DFT results

[DFT-PBE] LaGdCu7 in Cmc21: shear modulus = 26.7 GPa, Young's modulus = 73 GPa
[r2SCAN+rVV10] Ba3WO5Cl2 in Amm2: volume = 20.7 Å³/atom
[optB86b-vdW] TlBi2O4I in P4/mmm: formation energy = -1.06 eV/atom
[DFT-PBEsol] AlB2N3 in I-4m2, +0.5% biaxial strain in the (100) plane: lowest optical phonon at the zone centre (negative if imaginary) = 328.9 cm⁻¹, mean lattice thermal conductivity at 300 K = 175.3 W/(m K), lattice thermal conductivity across the c axis at 300 K = 202.9 W/(m K), mean lattice thermal conductivity at 300 K with a single isotope of each element = 187.2 W/(m K)